First-principles data

DFT-r2SCAN predicts that α-SmB3O6 has a shortest B–O bond length of 1.33 Å and a shortest Sm–O bond length of 2.35 Å.
r2SCAN+U predicts that Ni2V4O9 [Cc, #9] has a shear modulus G of 88.7 GPa, a Young's modulus E of 233 GPa, a negative ratio of transverse to axial strain of 0.32, a crystallographic density D_x of 5.22 g/cm³, a bulk modulus B of 211 GPa and a universal anisotropy index A^U of 0.01.
DFT-r2SCAN predicts that LuMn6AlGe5 [P6mm] (remark: the magnetic order is undecided) has a maximum local moment m_max of 2.64 μ_B, a μ_0M_s of 0.00 T, an absolute spin polarisation at the Fermi level of 0.00 % and an energy advantage of parallel spin alignment over the best alternative arrangement of -3 meV per magnetic atom.
DFT-r2SCAN predicts that the (111) surface of LuBi3O6 [P2/c] (remark: may be polar) has a surface energy per unit area of 0.7 J m⁻².
DFT-r2SCAN predicts that a sheet of AgP2F12 [P-1] (2 layers) (remark: doubtful: the average over energy may be far from the value at the Fermi level itself, and can even change the other way) has a density of states N(E) averaged over approximately E_F ± 0.2 eV of 0.367 states/eV per atom.
DFT-r2SCAN gives Rb2Li2PuO4 [C2/m] a formation energy per atom of -2.3 eV/atom.
r2SCAN+rVV10 gives K2AgTaS4 [Fddd, #70] an E_above_hull of 0.0 meV atom⁻¹, a cohesive energy of 4.39 eV/atom, a crystallographic density D_x of 3.81 g/cm³ and a DFT+SOC formation energy of -1.182 eV/atom.
HSE06 + spin-orbit coupling gives Ba3SrGe2 [Ibam] an intrinsic electrical conductivity in the c direction divided by the relaxation time at 300 K of 0.013 ×10¹⁸ per Ω m s, an intrinsic electrical conductivity in the c direction divided by the relaxation time at 600 K of 0.36 ×10¹⁸ per Ω m s and an intrinsic electrical conductivity in the c direction divided by the relaxation time at 900 K of 1.4 ×10¹⁸ per Ω m s.